Simulation summary

At the BEEF-vdW level, SrCaFePbO6 in F-43m (remark: another spin order may be lower) shows a net moment per formula unit of 3.59 μB. At the r²SCAN level, LiCuGa2 in Fm-3m shows a net moment per formula unit of 0.00 μB.